ordered CdTe0.75S0.25 [Cm, no. 8]
functional: LDA
unit cell volume (16 atoms): 497.5 Å³

IPSr2 [R-3m, no. 166]
functional: PBEsol
unit cell volume (hexagonal axes): 401.3 Å³
number of formula units Z: 3

Ta2VO6 [P42/mnm]
functional: r2SCAN+U
unit cell volume (18 atoms): 209.0 Å³
volume per atom: 11.61 Å³

Bi3SbV6 [R3m, no. 160]
functional: LDA
unit cell volume (hexagonal axes, Z = 3): 535.2 Å³

BaMgS4Si [Ama2, no. 40]
functional: r2SCAN+rVV10
unit cell volume: 712.9 Å³
number of formula units Z: 4
volume per atom: 25.46 Å³

Ga3O12Sc3W [R3, no. 146]
functional: revTPSS
unit cell volume (hexagonal axes): 626.2 Å³
number of atoms in the cell: 57

sodium nitrate [R32, no. 155]
functional: r2SCAN
unit cell volume (hexagonal axes): 187.5 Å³
number of atoms in the cell: 15
volume per atom: 12.50 Å³

Ni2O4Pt [Cmmm, no. 65]
functional: r2SCAN+U
unit cell volume (14 atoms): 152.5 Å³
volume per atom: 10.89 Å³

La5AlO9 [P3m1]
functional: PBE
unit cell volume (15 atoms): 232.3 Å³

C2Mo3N2Ti [P3m1, no. 156]
functional: MACE-MPA-0 (machine-learned potential)
unit cell volume (Z = 1): 81.36 Å³

BiI6In2Rb [R3, no. 146]
functional: PBEsol
unit cell volume (hexagonal axes, 30 atoms): 1385 Å³

F4FeLi2 [Pmmm, no. 47]
functional: r2SCAN+U
unit cell volume: 107.2 Å³
number of formula units Z: 1